Calculated properties

Within r2SCAN meta-GGA, intermetallic ScHf3Fe4 in R-3m is found to have an electric field gradient Vzz at Sc of 0.17 ×10²¹ V/m², a quadrupole asymmetry parameter for scandium of 0.00, a modulus of the scandium nuclear quadrupole coupling e²Qq/h of 0.878 MHz and a Sc NQR frequency ν_NQR (highest line) of 0.188 MHz. intermetallic TiTaNi14 in P4/mmm was studied in r2SCAN meta-GGA, where its electric field gradient Vzz at Ti equals 0.36 ×10²¹ V/m², its quadrupole asymmetry parameter for titanium equals 0.95, its modulus of the titanium nuclear quadrupole coupling e²Qq/h equals 2.12 MHz, its Ti NQR frequency ν_NQR (highest line) equals 0.411 MHz, its electric field gradient Vzz at Ta equals 1.21 ×10²¹ V/m² and its quadrupole asymmetry parameter for tantalum equals 0.39. Within r2SCAN+rVV10, europium zirconium iodide (EuZrI6) in C2/c is found to have an electric field gradient Vzz at Eu of 2.56 ×10²¹ V/m², a quadrupole asymmetry parameter for europium of 0.47, a modulus of the europium nuclear quadrupole coupling e²Qq/h of 56.0 MHz, a Eu NQR frequency ν_NQR (highest line) of 16.1 MHz, an electric field gradient Vzz at Zr of -1.22 ×10²¹ V/m² and a quadrupole asymmetry parameter for zirconium of 0.60. chromium palladium silicide (CrPd2Si3) in Pmc21 was studied in r2SCAN meta-GGA, where its electric field gradient Vzz at Cr equals -2.90 ×10²¹ V/m², its quadrupole asymmetry parameter for chromium equals 0.31, its modulus of the chromium nuclear quadrupole coupling e²Qq/h equals 10.5 MHz and its Cr NQR frequency ν_NQR (highest line) equals 5.34 MHz. Within r2SCAN+U, strontium mercury nickel fluoride (SrHgNiF6) in P-31c is found to have an electric field gradient Vzz at Sr of 0.31 ×10²¹ V/m², a quadrupole asymmetry parameter for strontium of 0.00, a modulus of the strontium nuclear quadrupole coupling e²Qq/h of 2.25 MHz, a Sr NQR frequency ν_NQR (highest line) of 0.375 MHz and a quadrupole asymmetry parameter for nickel of 0.00. PdCd2Ga in P63/mmc was studied in r2SCAN meta-GGA, where its electric field gradient Vzz at Pd equals -1.48 ×10²¹ V/m², its quadrupole asymmetry parameter for palladium equals 0.00, its modulus of the palladium nuclear quadrupole coupling e²Qq/h equals 23.6 MHz, its Pd NQR frequency ν_NQR (highest line) equals 7.07 MHz, its electric field gradient Vzz at Cd equals -2.81 ×10²¹ V/m² and its quadrupole asymmetry parameter for cadmium equals 0.00. Pd2PtGe in P4/mmm was studied in r2SCAN meta-GGA, where its electric field gradient Vzz at Pd equals -8.83 ×10²¹ V/m², its quadrupole asymmetry parameter for palladium equals 0.14, its modulus of the palladium nuclear quadrupole coupling e²Qq/h equals 141 MHz, its Pd NQR frequency ν_NQR (highest line) equals 42.1 MHz and its quadrupole asymmetry parameter for germanium equals 0.00. radium strontium arsenide (RaSr2As2) in P-3m1 was studied in r2SCAN+rVV10, where its electric field gradient Vzz at As equals 1.90 ×10²¹ V/m², its quadrupole asymmetry parameter for arsenic equals 0.00, its modulus of the arsenic nuclear quadrupole coupling e²Qq/h equals 14.3 MHz and its As NQR frequency ν_NQR (highest line) equals 7.15 MHz. Within r2SCAN+rVV10, C14H14ClNO5 in P21 is found to have an electric field gradient Vzz at N of -3.21 ×10²¹ V/m², a quadrupole asymmetry parameter for nitrogen of 0.09, a modulus of the nitrogen nuclear quadrupole coupling e²Qq/h of 1.58 MHz, a N NQR frequency ν_NQR (highest line) of 1.23 MHz, an electric field gradient Vzz at Cl of 35.0 ×10²¹ V/m² and a quadrupole asymmetry parameter for chlorine of 0.08. YSc2Zr in C2/m was studied in r2SCAN meta-GGA, where its electric field gradient Vzz at Y equals 3.67 ×10²¹ V/m², its quadrupole asymmetry parameter for yttrium equals 0.58, its electric field gradient Vzz at Zr equals -4.65 ×10²¹ V/m², its quadrupole asymmetry parameter for zirconium equals 0.78, its modulus of the zirconium nuclear quadrupole coupling e²Qq/h equals 19.8 MHz and its Zr NQR frequency ν_NQR (highest line) equals 5.42 MHz. Within r2SCAN meta-GGA, intermetallic YbPdAl2 in Cmcm is found to have an electric field gradient Vzz at Pd of 6.82 ×10²¹ V/m², a quadrupole asymmetry parameter for palladium of 0.61, a modulus of the palladium nuclear quadrupole coupling e²Qq/h of 109 MHz, a Pd NQR frequency ν_NQR (highest line) of 30.7 MHz, an electric field gradient Vzz at Al of 1.78 ×10²¹ V/m² and a quadrupole asymmetry parameter for aluminum of 0.40. Within r2SCAN meta-GGA, Li2CN2 in I4/mmm is found to have an electric field gradient Vzz at Li of 0.085 ×10²¹ V/m², a quadrupole asymmetry parameter for lithium of 0.00, a modulus of the lithium nuclear quadrupole coupling e²Qq/h of 0.082 MHz, a Li NQR frequency ν_NQR (highest line) of 0.041 MHz, an electric field gradient Vzz at C of -4.47 ×10²¹ V/m² and a quadrupole asymmetry parameter for carbon of 0.00. rubidium copper manganese sulfide (Rb2CuMnS4) in Fddd was studied in r2SCAN+rVV10, where its electric field gradient Vzz at Rb equals 3.81 ×10²¹ V/m², its quadrupole asymmetry parameter for rubidium equals 0.70, its modulus of the rubidium nuclear quadrupole coupling e²Qq/h equals 12.3 MHz, its Rb NQR frequency ν_NQR (highest line) equals 6.63 MHz, its electric field gradient Vzz at Cu equals -0.63 ×10²¹ V/m² and its quadrupole asymmetry parameter for copper equals 0.25. MnCoIr6 in P4/mmm was studied in r2SCAN meta-GGA, where its electric field gradient Vzz at Mn equals -0.51 ×10²¹ V/m², its quadrupole asymmetry parameter for manganese equals 0.00, its modulus of the manganese nuclear quadrupole coupling e²Qq/h equals 4.07 MHz, its Mn NQR frequency ν_NQR (highest line) equals 1.22 MHz and its quadrupole asymmetry parameter for cobalt equals 0.00. Within r2SCAN+rVV10, C7H14AgF3O3S4Si in P21 is found to have an electric field gradient Vzz at Ag of -12.8 ×10²¹ V/m², a quadrupole asymmetry parameter for silver of 0.49, an electric field gradient Vzz at Si of 3.72 ×10²¹ V/m² and a quadrupole asymmetry parameter for silicon of 0.13. ThK2I2Br4 in I4/mmm was studied in r2SCAN+rVV10, where its electric field gradient Vzz at Br equals -1.94 ×10²¹ V/m², its quadrupole asymmetry parameter for bromine equals 0.17, its modulus of the bromine nuclear quadrupole coupling e²Qq/h equals 14.5 MHz and its Br NQR frequency ν_NQR (highest line) equals 7.29 MHz. VCaP2O7 in P21/c was studied in r2SCAN+U, where its electric field gradient Vzz at Ca equals 4.39 ×10²¹ V/m², its quadrupole asymmetry parameter for calcium equals 0.20, its modulus of the calcium nuclear quadrupole coupling e²Qq/h equals 4.33 MHz, its Ca NQR frequency ν_NQR (highest line) equals 0.924 MHz, its electric field gradient Vzz at V equals -0.92 ×10²¹ V/m² and its quadrupole asymmetry parameter for vanadium equals 0.74. RhCu2Au in P4/mmm was studied in r2SCAN meta-GGA, where its electric field gradient Vzz at Rh equals -3.73 ×10²¹ V/m², its quadrupole asymmetry parameter for rhodium equals 0.00, its electric field gradient Vzz at Cu equals -0.19 ×10²¹ V/m², its quadrupole asymmetry parameter for copper equals 0.00, its modulus of the copper nuclear quadrupole coupling e²Qq/h equals 1.00 MHz and its Cu NQR frequency ν_NQR (highest line) equals 0.502 MHz. Within r2SCAN+rVV10, nickel iron telluride (NiFeTe2) in P-4m2 is found to have an electric field gradient Vzz at Te of 19.1 ×10²¹ V/m² and a quadrupole asymmetry parameter for tellurium of 0.27. Within r2SCAN meta-GGA, Fr2AmB2O7 in C2/c is found to have an electric field gradient Vzz at Fr of -20.0 ×10²¹ V/m², a quadrupole asymmetry parameter for francium of 0.99, an electric field gradient Vzz at B of 2.46 ×10²¹ V/m², a quadrupole asymmetry parameter for boron of 0.46, a modulus of the boron nuclear quadrupole coupling e²Qq/h of 2.42 MHz and a B NQR frequency ν_NQR (highest line) of 1.25 MHz. Within r2SCAN meta-GGA, NiAlSi in R-3m is found to have an electric field gradient Vzz at Al of -0.93 ×10²¹ V/m², a quadrupole asymmetry parameter for aluminum of 0.00, a modulus of the aluminum nuclear quadrupole coupling e²Qq/h of 3.30 MHz, an Al NQR frequency ν_NQR (highest line) of 0.990 MHz, an electric field gradient Vzz at Si of 0.32 ×10²¹ V/m² and a quadrupole asymmetry parameter for silicon of 0.00. CsFePuS3 in P21/m was studied in r2SCAN+rVV10, where its electric field gradient Vzz at Cs equals -8.04 ×10²¹ V/m², its quadrupole asymmetry parameter for cesium equals 0.58, its modulus of the cesium nuclear quadrupole coupling e²Qq/h equals 0.667 MHz, its Cs NQR frequency ν_NQR (highest line) equals 0.138 MHz, its electric field gradient Vzz at Fe equals -6.96 ×10²¹ V/m² and its quadrupole asymmetry parameter for iron equals 0.47. Mg3Rh4As in I4/mmm was studied in r2SCAN meta-GGA, where its electric field gradient Vzz at Rh equals 2.37 ×10²¹ V/m², its quadrupole asymmetry parameter for rhodium equals 0.73, its electric field gradient Vzz at As equals 1.06 ×10²¹ V/m², its quadrupole asymmetry parameter for arsenic equals 0.00, its modulus of the arsenic nuclear quadrupole coupling e²Qq/h equals 7.98 MHz and its As NQR frequency ν_NQR (highest line) equals 3.99 MHz. actinium osmium hydride (AcOsH5) in Cmcm was studied in r2SCAN meta-GGA, where its electric field gradient Vzz at Ac equals -11.4 ×10²¹ V/m² and its quadrupole asymmetry parameter for actinium equals 0.90. Within r2SCAN+rVV10, cadmium indium selenide (Cd3In2Se6) in R3 is found to have an electric field gradient Vzz at Cd of -7.84 ×10²¹ V/m² and a quadrupole asymmetry parameter for cadmium of 0.28. C5H11O6P in P-1 was studied in r2SCAN+rVV10, where its electric field gradient Vzz at P equals -4.19 ×10²¹ V/m² and its quadrupole asymmetry parameter for phosphorus equals 0.60. Within r2SCAN meta-GGA, intermetallic Ba6Pt2Zn in P-31m is found to have an electric field gradient Vzz at Ba of 6.51 ×10²¹ V/m², a quadrupole asymmetry parameter for barium of 0.72, a modulus of the barium nuclear quadrupole coupling e²Qq/h of 37.1 MHz and a Ba NQR frequency ν_NQR (highest line) of 20.1 MHz. KAs4O6Br in P6/mmm was studied in r2SCAN+rVV10, where its electric field gradient Vzz at Br equals 1.61 ×10²¹ V/m², its quadrupole asymmetry parameter for bromine equals 0.00, its modulus of the bromine nuclear quadrupole coupling e²Qq/h equals 12.0 MHz and its Br NQR frequency ν_NQR (highest line) equals 6.01 MHz. Within r2SCAN+rVV10, sodium lithium protactinium iodide (NaLiPaI6) in P-31c is found to have an electric field gradient Vzz at Na of -0.039 ×10²¹ V/m², a quadrupole asymmetry parameter for sodium of 0.00, a modulus of the sodium nuclear quadrupole coupling e²Qq/h of 0.098 MHz, a Na NQR frequency ν_NQR (highest line) of 0.049 MHz, an electric field gradient Vzz at Li of -0.005 ×10²¹ V/m² and a quadrupole asymmetry parameter for lithium of 0.00. AlSiSe in R-3m was studied in r2SCAN+rVV10, where its electric field gradient Vzz at Se equals -11.0 ×10²¹ V/m² and its quadrupole asymmetry parameter for selenium equals 0.00. intermetallic Ba3Rh4Zn4 in I-43m was studied in r2SCAN meta-GGA, where its electric field gradient Vzz at Ba equals -10.7 ×10²¹ V/m², its quadrupole asymmetry parameter for barium equals 0.00, its modulus of the barium nuclear quadrupole coupling e²Qq/h equals 61.2 MHz, its Ba NQR frequency ν_NQR (highest line) equals 30.6 MHz, its electric field gradient Vzz at Rh equals -9.22 ×10²¹ V/m² and its quadrupole asymmetry parameter for rhodium equals 0.00. Within r2SCAN meta-GGA, Pb2As2O7 in C2/m is found to have an electric field gradient Vzz at Pb of 9.18 ×10²¹ V/m², a quadrupole asymmetry parameter for lead of 0.71, an electric field gradient Vzz at As of 14.9 ×10²¹ V/m², a quadrupole asymmetry parameter for arsenic of 0.24, a modulus of the arsenic nuclear quadrupole coupling e²Qq/h of 112 MHz and an As NQR frequency ν_NQR (highest line) of 56.5 MHz.